Calculated properties

r2SCAN+SOC run on ZrMo2O8 in Pmn21, -1% uniaxial strain along [001] (remark: doubtful: the cell isn't fully relaxed) finished: calculated direct band gap = 3.781 eV
DFT (r2SCAN) run on Hf4 La1 N6 in Cmcm, #63 finished: DOS at E_F = 0.10 per eV per atom